Calculated properties

Within r²SCAN+rVV10, CsTl2ZnCl5 in I4/mcm is found to have a mn* parallel to the (001) plane of 0.56 m_e and a c-axis electron effective mass of 1.1 m_e.

Within r²SCAN+rVV10, Tl2Cu3FeTe4 in C222 is found to have an electron effective mass along [010] of 0.43 m_e, a c-axis electron effective mass of 0.54 m_e and an electron mass parallel to the a-axis of 0.92 m_e.

Within r²SCAN+rVV10, NdSmGeI2 in P3m1 is found to have a mn* parallel to the (001) plane of 0.21 m_e and a c-axis electron effective mass of 1.2 m_e.

Within r²SCAN+rVV10, FrRbS2 in Imm2 is found to have an electron effective mass along [010] of 0.59 m_e, an electron mass parallel to the a-axis of 0.62 m_e and a c-axis electron effective mass of 0.66 m_e.